DFT results

At the HISS+SOC level, the CaPtH4(100) surface (Immm) (film 3.9 angstroms in thickness) shows a computed lowest direct bandgap of 4.031 eV.

At the r2SCAN+rVV10 level, PtAl(100) (P213) on top of Ho2O3(100) (Ia-3) (remark: this method failed a lab check: work of separation) shows a work of separation W_sep of 1.25 J/m^2.

At the r2SCAN+rVV10 level, K3Pm2TmSe6 (C2/m) shows a conduction-band effective mass of 0.53 mₑ.

According to r2SCAN, orthorhombic perovskite barium plutonate has a c-axis electron effective mass of 4.0 mₑ, a m_e* along a of 4.4 mₑ and an electron effective mass along [010] of 6.2 mₑ.